Computed values

When ZnGaVO4 (space group C2/m) is calculated with r²SCAN+U, the Cv(50 K) is 13.3 J/(mol K), the Cv(100 K) is 46.2 J/(mol K), the Cv(200 K) is 102.2 J/(mol K), the Cv(298 K) is 132.3 J/(mol K), the Cv(600 K) is 161.7 J/(mol K) and the Cv(1000 K) is 170.1 J/(mol K).
We ran DFT-r2SCAN on MgTa2O6 (space group Pmn2_1) and found that its Cv(50 K) is 22.5 J/(mol K), its Cv(100 K) is 64.8 J/(mol K), its Cv(200 K) is 133.2 J/(mol K), its Cv(298 K) is 169.2 J/(mol K), its Cv(600 K) is 207.0 J/(mol K) and its Cv(1000 K) is 217.8 J/(mol K).
We ran DFT-r2SCAN on Dy(HCO2)3 (space group R3m) and found that its Cv(50 K) is 29 J/(mol K), its Cv(100 K) is 86 J/(mol K), its Cv(200 K) is 144 J/(mol K), its Cv(298 K) is 173 J/(mol K), its Cv(600 K) is 233 J/(mol K) and its Cv(1000 K) is 273 J/(mol K).
When Ca2MnGeO6 (space group P21/c) is calculated with r²SCAN+U, the Cv(50 K) is 15 J/(mol K), the Cv(100 K) is 65 J/(mol K), the Cv(200 K) is 148 J/(mol K), the Cv(298 K) is 190 J/(mol K), the Cv(600 K) is 231 J/(mol K) and the Cv(1000 K) is 243 J/(mol K).
We ran DFT-r2SCAN on Ru2ZrGe (space group Fm-3m) and found that its Cv(50 K) is 18.8 J/(mol K), its Cv(100 K) is 58.0 J/(mol K), its Cv(200 K) is 86.0 J/(mol K), its Cv(298 K) is 93.2 J/(mol K), its Cv(600 K) is 98.0 J/(mol K) and its Cv(1000 K) is 99.2 J/(mol K).
We ran DFT-r2SCAN on Ti2Rh6B (space group Fm-3m) and found that its Cv(50 K) is 44.1 J/(mol K), its Cv(100 K) is 121.5 J/(mol K), its Cv(200 K) is 179.1 J/(mol K), its Cv(298 K) is 198.9 J/(mol K), its Cv(600 K) is 216.9 J/(mol K) and its Cv(1000 K) is 221.4 J/(mol K).
When PON (space group I2_12_12_1) is calculated with DFT-r2SCAN, the Cv(50 K) is 3.6 J/(mol K), the Cv(100 K) is 11.7 J/(mol K), the Cv(200 K) is 28.5 J/(mol K), the Cv(298 K) is 40.8 J/(mol K), the Cv(600 K) is 60.6 J/(mol K) and the Cv(1000 K) is 68.7 J/(mol K).
We ran r²SCAN+rVV10 on Ag4TiTe4 (space group I-42m) and found that its Cv(50 K) is 112.5 J/(mol K), its Cv(100 K) is 175.5 J/(mol K), its Cv(200 K) is 208.8 J/(mol K), its Cv(298 K) is 216.9 J/(mol K), its Cv(600 K) is 222.3 J/(mol K) and its Cv(1000 K) is 224.1 J/(mol K).
When Bi2NiInO6 (space group Pc) is calculated with r²SCAN+U, the Cv(50 K) is 44 J/(mol K), the Cv(100 K) is 102 J/(mol K), the Cv(200 K) is 178 J/(mol K), the Cv(298 K) is 210 J/(mol K), the Cv(600 K) is 238 J/(mol K) and the Cv(1000 K) is 245 J/(mol K).
When KV(HPO3)2 (space group Cmc21) is calculated with r²SCAN+U, the Cv(50 K) is 37 J/(mol K), the Cv(100 K) is 86 J/(mol K), the Cv(200 K) is 145 J/(mol K), the Cv(298 K) is 181 J/(mol K), the Cv(600 K) is 242 J/(mol K) and the Cv(1000 K) is 271 J/(mol K).
When Gd3NbO7 (space group P-1) is calculated with DFT-r2SCAN, the Cv(50 K) is 43 J/(mol K), the Cv(100 K) is 102 J/(mol K), the Cv(200 K) is 182 J/(mol K), the Cv(298 K) is 221 J/(mol K), the Cv(600 K) is 258 J/(mol K) and the Cv(1000 K) is 268 J/(mol K).
When monoclinic K2AgF4 is calculated with DFT-r2SCAN, the Cv(50 K) is 46.9 J/(mol K), the Cv(100 K) is 100.8 J/(mol K), the Cv(200 K) is 145.6 J/(mol K), the Cv(298 K) is 159.6 J/(mol K), the Cv(600 K) is 170.8 J/(mol K) and the Cv(1000 K) is 172.9 J/(mol K).
We ran r²SCAN+U on CaZnCo2F8 (space group Cmmm) and found that its Cv(50 K) is 50 J/(mol K), its Cv(100 K) is 130 J/(mol K), its Cv(200 K) is 222 J/(mol K), its Cv(298 K) is 258 J/(mol K), its Cv(600 K) is 288 J/(mol K) and its Cv(1000 K) is 295 J/(mol K).
We ran r²SCAN+rVV10 on K2CuVS4 (space group Fddd) and found that its Cv(50 K) is 60.8 J/(mol K), its Cv(100 K) is 115.2 J/(mol K), its Cv(200 K) is 162.4 J/(mol K), its Cv(298 K) is 180.0 J/(mol K), its Cv(600 K) is 194.4 J/(mol K) and its Cv(1000 K) is 197.6 J/(mol K).
We ran r²SCAN+U on Ti4V2O9 (space group Cc) and found that its Cv(50 K) is 20 J/(mol K), its Cv(100 K) is 88 J/(mol K), its Cv(200 K) is 218 J/(mol K), its Cv(298 K) is 284 J/(mol K), its Cv(600 K) is 348 J/(mol K) and its Cv(1000 K) is 364 J/(mol K).
When BaAgBi (space group P6_3/mmc) is calculated with r²SCAN+rVV10, the Cv(50 K) is 49.5 J/(mol K), the Cv(100 K) is 66.6 J/(mol K), the Cv(200 K) is 72.6 J/(mol K), the Cv(298 K) is 73.8 J/(mol K), the Cv(600 K) is 74.7 J/(mol K) and the Cv(1000 K) is 74.7 J/(mol K).
We ran r²SCAN+rVV10 on Ga4GeSb2Se (space group I-42m) and found that its Cv(50 K) is 68.8 J/(mol K), its Cv(100 K) is 132.8 J/(mol K), its Cv(200 K) is 176.8 J/(mol K), its Cv(298 K) is 188.8 J/(mol K), its Cv(600 K) is 196.8 J/(mol K) and its Cv(1000 K) is 198.4 J/(mol K).
We ran DFT-r2SCAN on NbPtGa (space group F-43m) and found that its Cv(50 K) is 17.7 J/(mol K), its Cv(100 K) is 45.9 J/(mol K), its Cv(200 K) is 65.4 J/(mol K), its Cv(298 K) is 70.2 J/(mol K), its Cv(600 K) is 73.8 J/(mol K) and its Cv(1000 K) is 74.4 J/(mol K).
We ran r²SCAN+U on NbVO4 (space group P2/c) and found that its Cv(50 K) is 9.6 J/(mol K), its Cv(100 K) is 36.6 J/(mol K), its Cv(200 K) is 85.2 J/(mol K), its Cv(298 K) is 111.6 J/(mol K), its Cv(600 K) is 138.0 J/(mol K) and its Cv(1000 K) is 145.2 J/(mol K).
When BaY2Se4 (space group Pnma) is calculated with r²SCAN+rVV10, the Cv(50 K) is 69.3 J/(mol K), the Cv(100 K) is 130.2 J/(mol K), the Cv(200 K) is 161.0 J/(mol K), the Cv(298 K) is 168.7 J/(mol K), the Cv(600 K) is 172.9 J/(mol K) and the Cv(1000 K) is 174.3 J/(mol K).
When In2AlP3 (space group I-4m2) is calculated with DFT-r2SCAN, the Cv(50 K) is 34.2 J/(mol K), the Cv(100 K) is 69.6 J/(mol K), the Cv(200 K) is 114.0 J/(mol K), the Cv(298 K) is 131.4 J/(mol K), the Cv(600 K) is 144.6 J/(mol K) and the Cv(1000 K) is 147.6 J/(mol K).
When La15GdO24 (space group C2) is calculated with DFT-r2SCAN, the Cv(50 K) is 168 J/(mol K), the Cv(100 K) is 436 J/(mol K), the Cv(200 K) is 744 J/(mol K), the Cv(298 K) is 864 J/(mol K), the Cv(600 K) is 960 J/(mol K) and the Cv(1000 K) is 984 J/(mol K).
When Ti7TaN8 (space group Fm-3m) is calculated with DFT-r2SCAN, the Cv(50 K) is 26 J/(mol K), the Cv(100 K) is 104 J/(mol K), the Cv(200 K) is 227 J/(mol K), the Cv(298 K) is 298 J/(mol K), the Cv(600 K) is 368 J/(mol K) and the Cv(1000 K) is 387 J/(mol K).
When D022 VAl3 is calculated with DFT-r2SCAN, the Cv(50 K) is 5.2 J/(mol K), the Cv(100 K) is 32.0 J/(mol K), the Cv(200 K) is 70.8 J/(mol K), the Cv(298 K) is 84.8 J/(mol K), the Cv(600 K) is 95.6 J/(mol K) and the Cv(1000 K) is 98.4 J/(mol K).
When MgCu4Sn (space group F-43m) is calculated with DFT-r2SCAN, the Cv(50 K) is 47.4 J/(mol K), the Cv(100 K) is 99.0 J/(mol K), the Cv(200 K) is 133.2 J/(mol K), the Cv(298 K) is 141.6 J/(mol K), the Cv(600 K) is 147.6 J/(mol K) and the Cv(1000 K) is 148.8 J/(mol K).
We ran r²SCAN+rVV10 on sudovikovite (PtSe2) and found that its Cv(50 K) is 19.5 J/(mol K), its Cv(100 K) is 47.1 J/(mol K), its Cv(200 K) is 65.7 J/(mol K), its Cv(298 K) is 70.5 J/(mol K), its Cv(600 K) is 73.8 J/(mol K) and its Cv(1000 K) is 74.4 J/(mol K).
We ran DFT-r2SCAN on LiAlSe2 (space group Pna2_1) and found that its Cv(50 K) is 25.2 J/(mol K), its Cv(100 K) is 49.2 J/(mol K), its Cv(200 K) is 77.6 J/(mol K), its Cv(298 K) is 88.4 J/(mol K), its Cv(600 K) is 96.8 J/(mol K) and its Cv(1000 K) is 98.8 J/(mol K).
We ran DFT-r2SCAN on KGd(CO3)2 (space group C2/c) and found that its Cv(50 K) is 43 J/(mol K), its Cv(100 K) is 94 J/(mol K), its Cv(200 K) is 138 J/(mol K), its Cv(298 K) is 163 J/(mol K), its Cv(600 K) is 208 J/(mol K) and its Cv(1000 K) is 231 J/(mol K).
We ran r²SCAN+rVV10 on InSiS3 (space group P-31m) and found that its Cv(50 K) is 24.5 J/(mol K), its Cv(100 K) is 58.0 J/(mol K), its Cv(200 K) is 93.5 J/(mol K), its Cv(298 K) is 107.5 J/(mol K), its Cv(600 K) is 120.0 J/(mol K) and its Cv(1000 K) is 123.0 J/(mol K).
We ran r²SCAN+rVV10 on Cs2Rb2ZnBi2 (space group R-3m) and found that its Cv(50 K) is 134.4 J/(mol K), its Cv(100 K) is 159.6 J/(mol K), its Cv(200 K) is 170.1 J/(mol K), its Cv(298 K) is 172.2 J/(mol K), its Cv(600 K) is 174.3 J/(mol K) and its Cv(1000 K) is 174.3 J/(mol K).
We ran DFT-r2SCAN on TmMoO4Cl (space group C2/m) and found that its Cv(50 K) is 33.6 J/(mol K), its Cv(100 K) is 76.3 J/(mol K), its Cv(200 K) is 118.3 J/(mol K), its Cv(298 K) is 137.2 J/(mol K), its Cv(600 K) is 161.0 J/(mol K) and its Cv(1000 K) is 169.4 J/(mol K).
We ran r²SCAN+rVV10 on Cu3(TeO3)2Br2 (space group C2/m) and found that its Cv(50 K) is 83 J/(mol K), its Cv(100 K) is 153 J/(mol K), its Cv(200 K) is 226 J/(mol K), its Cv(298 K) is 264 J/(mol K), its Cv(600 K) is 304 J/(mol K) and its Cv(1000 K) is 317 J/(mol K).